| formula | space group | system | method | remark | result |
|---|---|---|---|---|---|
| GaHg2AgS4 | I-42m | manganese incorporated on the gallium sublattice (MnGa) | r2SCAN with HSE06 band edges | further charges may be stable | 300 K emission peak width (FWHM) for capture of a CBM electron by the +1 charge state 0.26 eV |
| monoclinic NbAlO4 | - | magnesium incorporated on the aluminum sublattice (MgAl) | r2SCAN with HSE06 band edges | further charges may be stable | 300 K emission peak width (FWHM) for capture of a CBM electron by the 0 charge state 0.69 eV |
| Li2O2 | P-62m | F on O's site, site 4h at 1/3 2/3 0.19 | r2SCAN with HSE06 band edges | further charges may be stable | 300 K emission peak width (FWHM) for capture of a CBM electron by the 0 charge state 0.94 eV |
| 3C-SiC | F-43m | interstitial Ni | HSE06 | further charges may be stable | 300 K emission peak width (FWHM) for capture of a CBM electron by the +1 charge state 0.42 eV |